When C5H4CoNO3P (P21/c) is calculated with r2SCAN+rVV10, the vibrational contribution to the free energy at 50 K is 173 meV/atom, the vibrational contribution to the free energy at 100 K is 172 meV/atom, the vibrational contribution to the free energy at 200 K is 166 meV/atom, the vibrational contribution to the free energy at 298 K is 155 meV/atom, the vibrational contribution to the free energy at 600 K is 102 meV/atom and the vibrational contribution to the free energy at 1000 K is -11 meV/atom.

We ran r2SCAN+rVV10 on orthorhombic CsDyZnTe<sub>3</sub> (Cmcm, No. 63) and found that its vibrational contribution to the free energy at 50 K is 16 meV/atom, its vibrational contribution to the free energy at 100 K is 7 meV/atom, its vibrational contribution to the free energy at 200 K is -24 meV/atom, its vibrational contribution to the free energy at 298 K is -68 meV/atom, its vibrational contribution to the free energy at 600 K is -247 meV/atom and its vibrational contribution to the free energy at 1000 K is -544 meV/atom.

When tetragonal YFe<sub>2</sub>Ge<sub>2</sub> (I4/mmm, No. 139) is calculated with r2SCAN, the vibrational contribution to the free energy at 50 K is 33 meV/atom, the vibrational contribution to the free energy at 100 K is 30 meV/atom, the vibrational contribution to the free energy at 200 K is 13 meV/atom, the vibrational contribution to the free energy at 298 K is -15 meV/atom, the vibrational contribution to the free energy at 600 K is -143 meV/atom and the vibrational contribution to the free energy at 1000 K is -371 meV/atom.

When monoclinic ZnInGaTe<sub>2</sub>Se<sub>2</sub> (C2, No. 5) is calculated with r2SCAN+rVV10, the vibrational contribution to the free energy at 50 K is 24 meV/atom, the vibrational contribution to the free energy at 100 K is 18 meV/atom, the vibrational contribution to the free energy at 200 K is -7 meV/atom, the vibrational contribution to the free energy at 298 K is -44 meV/atom, the vibrational contribution to the free energy at 600 K is -199 meV/atom and the vibrational contribution to the free energy at 1000 K is -465 meV/atom.

We ran r2SCAN on CoSbS (Pbca) and found that its vibrational contribution to the free energy at 50 K is 43 meV/atom, its vibrational contribution to the free energy at 100 K is 41 meV/atom, its vibrational contribution to the free energy at 200 K is 28 meV/atom, its vibrational contribution to the free energy at 298 K is 6 meV/atom, its vibrational contribution to the free energy at 600 K is -103 meV/atom and its vibrational contribution to the free energy at 1000 K is -306 meV/atom.

When orthorhombic chromium antimonate (Cmmm, No. 65) is calculated with r2SCAN+U, the vibrational contribution to the free energy at 50 K is 79 meV/atom, the vibrational contribution to the free energy at 100 K is 78 meV/atom, the vibrational contribution to the free energy at 200 K is 72 meV/atom, the vibrational contribution to the free energy at 298 K is 60 meV/atom, the vibrational contribution to the free energy at 600 K is -11 meV/atom and the vibrational contribution to the free energy at 1000 K is -159 meV/atom.

When InCuBaSe₃ (Cmcm) is calculated with r2SCAN+rVV10, the vibrational contribution to the free energy at 50 K is 20 meV/atom, the vibrational contribution to the free energy at 100 K is 13 meV/atom, the vibrational contribution to the free energy at 200 K is -14 meV/atom, the vibrational contribution to the free energy at 298 K is -54 meV/atom, the vibrational contribution to the free energy at 600 K is -218 meV/atom and the vibrational contribution to the free energy at 1000 K is -496 meV/atom.

We ran r2SCAN on YMoN3 (P21/m) and found that its vibrational contribution to the free energy at 50 K is 73 meV/atom, its vibrational contribution to the free energy at 100 K is 72 meV/atom, its vibrational contribution to the free energy at 200 K is 63 meV/atom, its vibrational contribution to the free energy at 298 K is 48 meV/atom, its vibrational contribution to the free energy at 600 K is -34 meV/atom and its vibrational contribution to the free energy at 1000 K is -198 meV/atom.

We ran r2SCAN on double perovskite barium gadolinium niobate (I4/m, No. 87) and found that its vibrational contribution to the free energy at 50 K is 50 meV/atom, its vibrational contribution to the free energy at 100 K is 46 meV/atom, its vibrational contribution to the free energy at 200 K is 32 meV/atom, its vibrational contribution to the free energy at 298 K is 8 meV/atom, its vibrational contribution to the free energy at 600 K is -104 meV/atom and its vibrational contribution to the free energy at 1000 K is -310 meV/atom.

When tetragonal CaYSe<sub>2</sub>F (P4/nmm, No. 129) is calculated with r2SCAN, the vibrational contribution to the free energy at 50 K is 30 meV/atom, the vibrational contribution to the free energy at 100 K is 26 meV/atom, the vibrational contribution to the free energy at 200 K is 6 meV/atom, the vibrational contribution to the free energy at 298 K is -24 meV/atom, the vibrational contribution to the free energy at 600 K is -161 meV/atom and the vibrational contribution to the free energy at 1000 K is -402 meV/atom.

We ran r2SCAN on MgUB2O7 (Pbcm) and found that its vibrational contribution to the free energy at 50 K is 95 meV/atom, its vibrational contribution to the free energy at 100 K is 94 meV/atom, its vibrational contribution to the free energy at 200 K is 85 meV/atom, its vibrational contribution to the free energy at 298 K is 71 meV/atom, its vibrational contribution to the free energy at 600 K is -5 meV/atom and its vibrational contribution to the free energy at 1000 K is -156 meV/atom.

When orthorhombic ordered Sn<sub>0.25</sub>Ge<sub>0.75</sub>O<sub>2</sub> (Immm, No. 71) is calculated with r2SCAN, the vibrational contribution to the free energy at 50 K is 80 meV/atom, the vibrational contribution to the free energy at 100 K is 79 meV/atom, the vibrational contribution to the free energy at 200 K is 73 meV/atom, the vibrational contribution to the free energy at 298 K is 61 meV/atom, the vibrational contribution to the free energy at 600 K is -9 meV/atom and the vibrational contribution to the free energy at 1000 K is -156 meV/atom.

We ran r2SCAN+U on rhombohedral NiRhF<sub>6</sub> (R-3, No. 148) and found that its vibrational contribution to the free energy at 50 K is 57 meV/atom, its vibrational contribution to the free energy at 100 K is 56 meV/atom, its vibrational contribution to the free energy at 200 K is 45 meV/atom, its vibrational contribution to the free energy at 298 K is 27 meV/atom, its vibrational contribution to the free energy at 600 K is -68 meV/atom and its vibrational contribution to the free energy at 1000 K is -249 meV/atom.

We ran r2SCAN on orthorhombic nickel monosilicide (Pmmn, No. 59) and found that its vibrational contribution to the free energy at 50 K is 47 meV/atom, its vibrational contribution to the free energy at 100 K is 45 meV/atom, its vibrational contribution to the free energy at 200 K is 35 meV/atom, its vibrational contribution to the free energy at 298 K is 15 meV/atom, its vibrational contribution to the free energy at 600 K is -87 meV/atom and its vibrational contribution to the free energy at 1000 K is -280 meV/atom.

We ran r2SCAN on olivine-type magnesium thioaluminate and found that its vibrational contribution to the free energy at 50 K is 50 meV/atom, its vibrational contribution to the free energy at 100 K is 48 meV/atom, its vibrational contribution to the free energy at 200 K is 38 meV/atom, its vibrational contribution to the free energy at 298 K is 18 meV/atom, its vibrational contribution to the free energy at 600 K is -81 meV/atom and its vibrational contribution to the free energy at 1000 K is -270 meV/atom.

When tetragonal YCu<sub>4</sub>Al<sub>8</sub> (I4/mmm, No. 139) is calculated with r2SCAN, the vibrational contribution to the free energy at 50 K is 41 meV/atom, the vibrational contribution to the free energy at 100 K is 39 meV/atom, the vibrational contribution to the free energy at 200 K is 25 meV/atom, the vibrational contribution to the free energy at 298 K is 2 meV/atom, the vibrational contribution to the free energy at 600 K is -110 meV/atom and the vibrational contribution to the free energy at 1000 K is -317 meV/atom.

When monoclinic SbSe<sub>2</sub> (C2/m, No. 12) is calculated with r2SCAN+rVV10, the vibrational contribution to the free energy at 50 K is 21 meV/atom, the vibrational contribution to the free energy at 100 K is 14 meV/atom, the vibrational contribution to the free energy at 200 K is -13 meV/atom, the vibrational contribution to the free energy at 298 K is -52 meV/atom, the vibrational contribution to the free energy at 600 K is -216 meV/atom and the vibrational contribution to the free energy at 1000 K is -492 meV/atom.

We ran r2SCAN+U on rhombohedral Sr<sub>6</sub>BiFe(BO<sub>3</sub>)<sub>6</sub> (R-3, No. 148) and found that its vibrational contribution to the free energy at 50 K is 85 meV/atom, its vibrational contribution to the free energy at 100 K is 83 meV/atom, its vibrational contribution to the free energy at 200 K is 73 meV/atom, its vibrational contribution to the free energy at 298 K is 56 meV/atom, its vibrational contribution to the free energy at 600 K is -29 meV/atom and its vibrational contribution to the free energy at 1000 K is -194 meV/atom.

We ran r2SCAN on SrAg2RuF8 (P2/m) and found that its vibrational contribution to the free energy at 50 K is 43 meV/atom, its vibrational contribution to the free energy at 100 K is 39 meV/atom, its vibrational contribution to the free energy at 200 K is 22 meV/atom, its vibrational contribution to the free energy at 298 K is -5 meV/atom, its vibrational contribution to the free energy at 600 K is -126 meV/atom and its vibrational contribution to the free energy at 1000 K is -345 meV/atom.

We ran r2SCAN on Cs2NiFe(CN)6 (Fm-3m) and found that its vibrational contribution to the free energy at 50 K is 98 meV/atom, its vibrational contribution to the free energy at 100 K is 95 meV/atom, its vibrational contribution to the free energy at 200 K is 82 meV/atom, its vibrational contribution to the free energy at 298 K is 61 meV/atom, its vibrational contribution to the free energy at 600 K is -34 meV/atom and its vibrational contribution to the free energy at 1000 K is -211 meV/atom.

When Pb8Zn(BO3)6 (R-3) is calculated with r2SCAN, the vibrational contribution to the free energy at 50 K is 78 meV/atom, the vibrational contribution to the free energy at 100 K is 74 meV/atom, the vibrational contribution to the free energy at 200 K is 60 meV/atom, the vibrational contribution to the free energy at 298 K is 38 meV/atom, the vibrational contribution to the free energy at 600 K is -64 meV/atom and the vibrational contribution to the free energy at 1000 K is -251 meV/atom.

We ran r2SCAN on trigonal BaCaGa<sub>4</sub>O<sub>8</sub> (P-31m, No. 162) and found that its vibrational contribution to the free energy at 50 K is 64 meV/atom, its vibrational contribution to the free energy at 100 K is 61 meV/atom, its vibrational contribution to the free energy at 200 K is 50 meV/atom, its vibrational contribution to the free energy at 298 K is 31 meV/atom, its vibrational contribution to the free energy at 600 K is -65 meV/atom and its vibrational contribution to the free energy at 1000 K is -247 meV/atom.

We ran r2SCAN+rVV10 on orthorhombic Ca<sub>3</sub>As<sub>4</sub> (Fdd2, No. 43) and found that its vibrational contribution to the free energy at 50 K is 28 meV/atom, its vibrational contribution to the free energy at 100 K is 24 meV/atom, its vibrational contribution to the free energy at 200 K is 3 meV/atom, its vibrational contribution to the free energy at 298 K is -28 meV/atom, its vibrational contribution to the free energy at 600 K is -168 meV/atom and its vibrational contribution to the free energy at 1000 K is -414 meV/atom.

We ran r2SCAN on La6FeGe2S14 (P3) and found that its vibrational contribution to the free energy at 50 K is 35 meV/atom, its vibrational contribution to the free energy at 100 K is 31 meV/atom, its vibrational contribution to the free energy at 200 K is 14 meV/atom, its vibrational contribution to the free energy at 298 K is -14 meV/atom, its vibrational contribution to the free energy at 600 K is -142 meV/atom and its vibrational contribution to the free energy at 1000 K is -371 meV/atom.

We ran r2SCAN+rVV10 on trigonal TiMoTe<sub>3</sub>F (P3m1, No. 156) and found that its vibrational contribution to the free energy at 50 K is 30 meV/atom, its vibrational contribution to the free energy at 100 K is 26 meV/atom, its vibrational contribution to the free energy at 200 K is 6 meV/atom, its vibrational contribution to the free energy at 298 K is -26 meV/atom, its vibrational contribution to the free energy at 600 K is -164 meV/atom and its vibrational contribution to the free energy at 1000 K is -406 meV/atom.